DFT results

Task: estimate the r²SCAN result for FeAl$_{6}$ (Cmcm).
Answer: vib. entropy (50 K) 7.0 J/(mol K), vib. entropy (100 K) 35.0 J/(mol K), vib. entropy (200 K) 105.7 J/(mol K), vib. entropy (298 K) 162.4 J/(mol K), vib. entropy (600 K) 275.1 J/(mol K) and vib. entropy (1000 K) 362.6 J/(mol K)

Q: What does r²SCAN give for FeGa (R-3m)?
A: The vib. entropy (50 K) is 5.2 J/(mol K), the vib. entropy (100 K) is 19.6 J/(mol K), the vib. entropy (200 K) is 45.8 J/(mol K), the vib. entropy (298 K) is 63.8 J/(mol K), the vib. entropy (600 K) is 97.4 J/(mol K) and the vib. entropy (1000 K) is 122.6 J/(mol K).